At the PET-OMAD-S (machine-learned potential) level, the (110) surface of La5Se4S (I4/mmm) (9.0 Å film) shows a specific surface energy of 0.45 J/m^2. According to PBEsol, AgAlS2 (P3m1) (+1.5% biaxial strain in the (0001) plane) has a calculated electronic band gap of 1.79 eV. Experimentally, unstrained AgAlS2 (chalcopyrite, I-42d) has a band gap of 3.13 eV. According to r²SCAN+D3(BJ)-ATM, neutral lithium in an interstitial position (Li_i) in NbVI6 (No. 162) (24-atom cell, μi = μi(pure element)) (remark: doubtful: the run may have ended in a false, metastable or unconverged electronic or spin state) has a defect formation energy of -1.62 eV. At the r²SCAN+rVV10 level, YRhO3 (No. 62) shows a compression modulus of 211 GPa. At the r2SCAN level, SrCaSi (No. 189) shows an absorptance averaged over the solar spectrum in the opaque limit of 56 %, a T_lum (film thickness 10 nm) of 24 %, a hyperbolic bandwidth of 0.00 eV and a mean imaginary dielectric constant ε₂ due to interband transitions at wavelengths of 800 to 2500 nm of 4.6. According to r2SCAN, Ba2Mg2B2TeO10 (No. 64) has an rms displacement of B along the a axis at 298 K of 0.085 Å, an rms displacement u_rms of B along [010] at T = 298 K of 0.066 Å, a 298 K rms displacement ⟨u_c²⟩^(1/2) of boron atoms of 0.068 Å, an rms displacement of Te along the a axis at 298 K of 0.069 Å, an rms displacement u_rms of Te along [010] at T = 298 K of 0.059 Å and a 298 K rms displacement ⟨u_c²⟩^(1/2) of tellurium atoms of 0.058 Å. At the r2SCAN level, MgNb2Pd9 (No. 123) shows a main component Vzz of the EFG tensor at Mg of 0.16 ×10²¹ V/m², an EFG asymmetry (Mg) of 0.00, a Mg quadrupolar coupling constant CQ (absolute value) of 0.777 MHz, a highest zero-field quadrupole resonance frequency of the Mg nuclei of 0.233 MHz, a main component Vzz of the EFG tensor at Nb of 1.12 ×10²¹ V/m² and an EFG asymmetry (Nb) of 0.00. According to r2SCAN, Y3IrPt2In2Sn (No. 38) has a density of states at the Fermi level of 0.69 per eV per atom.